DFT results

crystal, space group, case, functional, remark, result
Pd9In2Ga, #123, -, DFT (r2SCAN), "metallic, and in good metals electrons carry most of the heat", bulk over shear modulus 4.43; longitudinal sound speed 4.38 km/s; transverse sound speed 1.83 km/s; mean sound speed 2.06 km/s; Debye temperature 246 K; minimum lattice thermal conductivity 0.72 W/(m K)
Co4AlGe, #26, -, DFT (r2SCAN), -, field gradient Vzz (Al) 1.13 ×10²¹ V/m²; field gradient's asymmetry (Al) 0.80; quadrupole coupling size (Al) 4.02 MHz; highest NQR line (Al) 1.10 MHz; field gradient Vzz (Ge) 4.94 ×10²¹ V/m²; field gradient's asymmetry (Ge) 0.32
Mo2MnGaN, P4/mmm, -, DFT (r2SCAN), -, net magnetic moment 0.41 μB/atom
MgZnCoF6, P-31c, -, r2SCAN+U, without LO-TO splitting, highest zone-center phonon frequency 521 cm-1
Ba2CaSnSe4, #10, conduction-band electrons, r2SCAN + SOC, -, Seebeck coefficient at 900 K (doping 1e+18 per cm³) -659 μV/K; Seebeck coefficient at 900 K (doping 1e+19 per cm³) -461 μV/K; Seebeck coefficient at 900 K (doping 1e+20 per cm³) -268 μV/K; Seebeck coefficient at 900 K (doping 1e+21 per cm³) -109 μV/K
Ti15FeC16, #229, "double counting: fixed, bands: pbesol, kelvin: 600", "PBEsol+DMFT at 600 K with a fixed double counting, paramagnetic", -, "paramagnet's gap by DMFT 0.0 eV; mass enhancement by DMFT 1.86; electronic heat capacity coefficient γ by DMFT, per formula unit 71.5 mJ/(mol K²); paramagnet's largest lasting local moment along one axis by DMFT 1.26 μB; largest instantaneous local moment along one axis by DMFT 2.00 μB"
PtAg5, #8, -, DFT (r2SCAN), -, permittivity at 633 nm (ε1) -10; permittivity at 633 nm (ε2) 13
filled skutterudite LaCo4P12, -, -, DFT (r2SCAN), -, states at the Fermi level 0.51 per eV per atom
Zn4S2SeTe, #6, -, DFT (r2SCAN), -, shortest distance from Te to its first shell of neighbours 2.577 Å; longest distance from Te to its first shell of neighbours 2.614 Å
NaYAs2O7, C2, +1% uniaxial strain along [100], HSE06+BSE, -, binding energy of the lowest direct exciton 1.210 eV; energy of the lowest bright exciton 4.674 eV; refractive index at 589 nm with excitons 1.805
La4GeAs2, #122, -, r2SCAN+rVV10, -, bulk modulus 63 GPa
BaLa2VO5, #71, -, r2SCAN+U, -, "electrons per atom (filled shells, V 3d) 3.4; band centre from the valence band top (filled shells, V 3d) -1.50 eV; electrons per atom (filled shells, O 2p) 4.9; band centre from the valence band top (filled shells, O 2p) -4.38 eV"